At the derived from diffusion Monte Carlo on cohesion (with LDA's fixed nodes) and from the RPA on formation and cohesion (on r2SCAN's orbitals) level, B3 Li1 N6 Sr4 (Im-3m) shows a cohesive-energy deficit in the random-phase approximation (RPA) of 0.19 eV per atom.